{"formula": "Mg₂HgTe₃", "sg": "P3₁", "case": "temperature: 900, bands: hse06, carriers: holes, doping: 19", "xc": "strained cells' stresses (r2SCAN)", "longitudinal modulus, as AMSET was given it [GPa]": 56}
{"formula": "antimony triselenide (Sb₂Se₃)", "sg": "C2/m", "case": "temperature: 600, bands: hse06, carriers: electrons, doping: 19", "xc": "strained cells' stresses (r2SCAN+rVV10)", "longitudinal modulus, as AMSET was given it [GPa]": 52}
{"formula": "Mg₂GaPN₄", "sg": "Pmn2₁", "xc": "strained cells' stresses (r2SCAN)", "longitudinal modulus, as AMSET was given it [GPa]": 291}
{"formula": "rhombohedral GeSe", "sg": "R3m", "case": "temperature: 600, bands: hse06, carriers: holes, doping: 19", "xc": "strained cells' stresses (r2SCAN+rVV10)", "longitudinal modulus, as AMSET was given it [GPa]": 76}
{"formula": "Sc₂SeS₂", "sg": "C2/m", "case": "temperature: 300, bands: hse06, carriers: holes, doping: 19", "xc": "strained cells' stresses (r2SCAN)", "longitudinal modulus, as AMSET was given it [GPa]": 113}
{"formula": "SbS2", "sg": "P21", "xc": "strained cells' stresses (r2SCAN+rVV10)", "longitudinal modulus, as AMSET was given it [GPa]": 42}
{"formula": "ZnAl2GeN4", "sg": "Pmn21", "case": "temperature: 900, bands: hse06, carriers: electrons, doping: 19", "xc": "strained cells' stresses (r2SCAN)", "longitudinal modulus, as AMSET was given it [GPa]": 355}
{"formula": "AlSiCN", "sg": "P3m1", "xc": "strained cells' stresses (r2SCAN+rVV10)", "longitudinal modulus, as AMSET was given it [GPa]": 428}
{"formula": "HgTe6", "sg": "C2", "case": "temperature: 300, carriers: electrons, doping: 19", "xc": "strained cells' stresses (r2SCAN+rVV10)", "longitudinal modulus, as AMSET was given it [GPa]": 43}